crystal & space group & experiment & theory & refractive index & birefringence \\
\hline
monoclinic CuTaN2 (copper tantalum nitride) & #11 & - & PBEsol, of the electrons alone, at long wavelengths & 3.661 & 0.486 \\
monoclinic CaP2O6 (calcium metaphosphate) & #12 & CaP2O6 (amorphous): refractive index = 1.542 (at 589 nm) & r²SCAN, of the electrons alone, at long wavelengths & 1.513 & 0.052 \\